Mg1 Pb1 S2 (Pmmn, No. 59) / r2SCAN / conventional cell volume 178.2 Å³ / number of formula units Z 2
As2 Cd1 Rb2 Yb1 (P-4m2, No. 115) / r2SCAN+rVV10 / conventional cell volume 183.4 Å³ / number of formula units Z 1 / volume per atom 30.57 Å³